Crystal & Symmetry & Case & Theory & Remark & Result \\
\hline
amorphous Nb2O5 & - & Ga on Nb's site, mean over sites & HSE06 & this method failed its lab check; a learned potential made the glass; the carrier often lies away from the defect & (3-/2-) charge transition level above the VBM 4.01 eV; (3-/2-) charge transition level below the CBM 0.30 eV; (4-/3-) charge transition level above the VBM 4.21 eV; (4-/3-) charge transition level below the CBM 0.10 eV \\
CuAu-I ordered In$_{0.5}$Ga$_{0.5}$As & - & tin-vacancy pair (Sn$_\text{In}$–V$_\text{In}$), compositionally ordered alloy & HSE06 & Sn_In–v_In can rearrange into a lower defect & (1-/0) charge transition level above the VBM 0.19 eV; (1-/0) charge transition level below the CBM 0.44 eV; (2-/1-) charge transition level above the VBM 0.45 eV; (2-/1-) charge transition level below the CBM 0.17 eV \\
K$_{7}$BaY$_{2}$B$_{15}$O$_{30}$ & No. 155 & substitutional fluorine impurity at the oxygen site (F$_\text{O}$), Wyckoff site 18f, x = 0.04, y = 0.15, z = 0.63 & HSE06 & - & (0/1+) charge transition level above the VBM 5.23 eV; (0/1+) charge transition level below the CBM 0.94 eV; (1-/0) charge transition level above the VBM 5.58 eV; (1-/0) charge transition level below the CBM 0.60 eV \\
Ag2InAlSe4 & I-4 & F on Se's site & r2SCAN+rVV10 with HSE06 band edges & - & (1-/1+) charge transition level above the VBM 1.01 eV; (1-/1+) charge transition level below the CBM 0.60 eV \\
CaSeO4 & I41/a & interstitial Ca & HSE06 & further charges may be stable & (0/2+) charge transition level above the VBM 3.47 eV; (0/2+) charge transition level below the CBM 2.30 eV \\
CsCdAsSe$_{3}$ & No. 14 & substitutional germanium impurity at the arsenic site (Ge$_\text{As}$) & HSE06 & - & (0/1+) charge transition level above the VBM 0.98 eV; (0/1+) charge transition level below the CBM 1.85 eV; (1-/0) charge transition level above the VBM 1.21 eV; (1-/0) charge transition level below the CBM 1.62 eV \\
Ba$_{2}$InSbSe$_{5}$ & No. 36 & substitutional tellurium impurity at the antimony site (Te$_\text{Sb}$) & r2SCAN+rVV10 with HSE06 band edges & further charges may be stable; By its imaginary polar vibration the perfect crystal would distort at 0 K, and these numbers are for the undistorted form & (1-/1+) charge transition level above the VBM 0.87 eV; (1-/1+) charge transition level below the CBM 0.61 eV \\
Ca$_{2}$Ge$_{3}$O$_{8}$ & No. 12 & substitutional nitrogen impurity at the oxygen site (N$_\text{O}$), crystallographic site 4i, (x, y, z) = (0.1, 0, 0.4) & r2SCAN with HSE06 band edges & further charges may be stable & (1-/0) charge transition level above the VBM 2.08 eV; (1-/0) charge transition level below the CBM 2.97 eV \\
amorphous silicon-nitrogen (42.9 at.% Si and 57.1 at.% N) & - & copper in an interstitial position (Cu$_\text{i}$), site-averaged & HSE06 & this method failed its lab check in oxides; a learned potential made the glass; the carrier often lies away from the defect & (1+/2+) charge transition level above the VBM 0.16 eV; (1+/2+) charge transition level below the CBM 4.05 eV \\
HgCd$_{2}$Se$_{2}$S & No. 36 & hydrogen in an interstitial position (H$_\text{i}$) & r2SCAN+rVV10 with HSE06 band edges & - & (0/1+) charge transition level above the VBM 1.19 eV; (0/1+) charge transition level below the CBM 0.01 eV \\
ordered Sr$_{0.2}$Ca$_{0.8}$O & No. 12 & substitutional fluorine impurity at the oxygen site (F$_\text{O}$), crystallographic site 4i, (x, y, z) = (0.4, 0, 0.11) & HSE06 & further charges may be stable & (0/1+) charge transition level above the VBM 5.13 eV; (0/1+) charge transition level below the CBM 0.03 eV \\
wurtzite GaN & P63mc & Cd on Ga's site next to a vacancy of Ga & HSE06 & Cd_Ga–v_Ga can rearrange into a lower defect & (3-/2-) charge transition level above the VBM 2.14 eV; (3-/2-) charge transition level below the CBM 1.05 eV \\